Simulation summary

phonons alone in r²SCAN, at 300 K gives hexagonal ZnNi3Si2 [P6/mmm] (spin-orbit: if heavy) a phonon-limited resistivity at 300 K in r2SCAN, with any correction for spin-orbit coupling of 15.64 μΩ cm and a mean free path of electrons at 300 K in r2SCAN, with any correction for spin-orbit coupling of 7.2 nm.
phonons alone in r²SCAN, at 300 K gives tetragonal Rh3Mg2Sc [P4/mmm] (spin-orbit: if heavy) a phonon-limited resistivity at 300 K in r2SCAN, with any correction for spin-orbit coupling of 4.42 μΩ cm and a mean free path of electrons at 300 K in r2SCAN, with any correction for spin-orbit coupling of 23.9 nm.
phonons alone in r²SCAN, at 300 K gives orthorhombic V2B3 [Cmcm] (spin-orbit: if heavy) a phonon-limited resistivity at 300 K in r2SCAN, with any correction for spin-orbit coupling of 12.99 μΩ cm and a mean free path of electrons at 300 K in r2SCAN, with any correction for spin-orbit coupling of 8.6 nm.